First-principles data

Within HSEsol, Cd7Al8SnSb8Te8 (space group P1) is found to have a total spin moment per formula unit of 0.00 μB.
Within r2SCAN, BaPdPt2 (space group P6_3/mmc) is found to have a total spin moment of 0.00 μB/formula unit.
B1 sodium chloride was studied in r2SCAN+rVV10, where its magnetic moment equals 0.00 μB/formula unit.
Sr2AgIn3 (space group Cm) was studied in r2SCAN, where its net moment per formula unit equals 0.00 μB.
Within r2SCAN, InTi4N5 (space group R-3m) is found to have a magnetic moment of 0.00 μB per formula unit.
Within r2SCAN, Th3Se2S (space group Immm) is found to have a net moment of 0.00 μB/formula unit.
Ta5Mn3 (space group P-4m2) was studied in r2SCAN (remark: the magnetic order is undecided), where its net moment equals 3.0 μB/formula unit.
Within r2SCAN, KSnCl3 (potassium trichlorostannate) (space group R3c) is found to have a total magnetic moment of 0.00 μB per formula unit.
SrMn2O3 (space group Cmc2_1) was studied in r2SCAN+U, where its magnetic moment equals 0.00 μB per formula unit.
Within LDA, Ti2Ag3 (space group P4/nmm) is found to have a magnetic moment of 0.46 μB per formula unit.
Y2RuGe2 (space group C2/m) was studied in r2SCAN (remark: the magnetic order is undecided), where its total magnetic moment equals 0.19 μB per formula unit.
Within r2SCAN, USb2O6 (space group C2/m) is found to have a total spin moment of 0.00 μB/formula unit.
CdMnTe2 (space group R3m) was studied in LDA (remark: not the ground state), where its total spin moment per formula unit equals 5.0 μB.
CsBa2SiO4F (space group I4/mcm) was studied in r2SCAN, where its magnetic moment equals 0.00 μB/formula unit.
Within r2SCAN+rVV10, Ag18Bi5WSe18 (space group P3) is found to have a total magnetic moment of 0.00 μB per formula unit.
Within r2SCAN+rVV10, YHCl (space group R-3m) is found to have a total spin moment of 0.00 μB/formula unit.
CaLuPd (space group P-62m) was studied in PBE, where its net moment equals 0.00 μB/formula unit.
Within PBE0, H2MnO2 (space group C2/m) is found to have a magnetic moment of 0.00 μB/formula unit.
Cs3Fe5O12 (space group Pm) was studied in r2SCAN+U, where its net magnetic moment per f.u. equals 0.00 μB.
CoTi (space group Pm-3m) was studied in PBE (remark: doubtful), where its magnetic moment equals 0.85 μB/formula unit.
Within PBEsol, LiF (space group Fm-3m) is found to have a total spin moment per formula unit of 0.00 μB.
Within r2SCAN, Gd4CCl5 (space group C2/m) (remark: the magnetic order is undecided) is found to have a magnetic moment of 14.93 μB per formula unit.
Within HSEsol, K2AgPdCl6 (space group P4/mnc) is found to have a total spin moment of 0.88 μB per formula unit.
Y2CS (space group C2/m) was studied in HSE06 (remark: the magnetic order is undecided), where its net magnetic moment per f.u. equals 0.00 μB.
Within r2SCAN+rVV10, CsTl3Mn2Sn2Te8 (space group P222) is found to have a magnetic moment of 0.00 μB/formula unit.
Within HSE06, Sc3Ga5O12 (space group Ia-3d) is found to have a total magnetic moment of 0.00 μB/formula unit.
LiV2O5 (space group Pmmn) was studied in HSE06 (remark: another spin order may be lower), where its magnetic moment per formula unit equals 1.00 μB.
Hf3Nb2Al3N (space group P6_3/mcm) was studied in r2SCAN, where its total magnetic moment per formula unit equals 0.00 μB.
Ir3O7 (space group Immm) was studied in r2SCAN (remark: the magnetic order is undecided), where its magnetic moment per formula unit equals 0.94 μB.
Within HSE06, BiGaTeO6 (space group P312) is found to have a total spin moment per formula unit of 0.00 μB.
Within r2SCAN+U, CrO3 (chromium trioxide) (space group Ama2) is found to have a total spin moment of 0.00 μB per formula unit.
Within r2SCAN, Sr2Ir3O8 (space group R-3m) is found to have a magnetic moment per formula unit of 0.95 μB.